Simulation summary

crystal & symmetry & method & E_hull [meV per atom] & atomization energy per atom [eV/atom] & electronic DOS g(EF) [per eV per atom] & unrenormalized Sommerfeld coefficient γ0 [mJ/(mol K²)] & crystallographic density Dx [g/cc] & SOC-corrected formation energy [eV/atom] \\
\hline
B2 Fe2 Ta1 & I4/mmm & r²SCAN & 55 & 6.38 & 0.44 & 5.15 & 10.46 & -0.443 \\